When 1T-vanadium diselenide (P-3m1) is calculated with r²SCAN+rVV10, the cell volume (Z = 1) is 61.59 Å³.

When Al2Ti (P6422) is calculated with DFT-PBEsol, the cell volume V is 148.4 Å³, the number of atoms in the cell is 9 and the volume per atom is 16.49 Å³.

When TiGeS2Se2 (P-3m1) is calculated with r²SCAN+rVV10, the conventional cell volume is 126.7 Å³ and the number of formula units Z is 1.

We ran DFT (r2SCAN) on PdPt3Ga4 (R3) and found that its unit cell volume (hexagonal axes, Z = 3) is 356.4 Å³.

When GaIn2SbAs2 (P3m1) is calculated with DFT-PBE, the volume of the unit cell is 178.7 Å³ and the number of formula units Z is 1.

When BeSi2Te (R3m) is calculated with r²SCAN+rVV10, the cell volume (hexagonal axes, Z = 3) is 254.6 Å³.

We ran DFT (r2SCAN) on AlAu2 (Cmc21) and found that its volume of the conventional unit cell (Z = 4) is 204.9 Å³ and its volume per atom is 17.07 Å³.

When zinc nitrate (R-3) is calculated with DFT (r2SCAN), the unit cell volume (hexagonal axes, Z = 12) is 1217 Å³.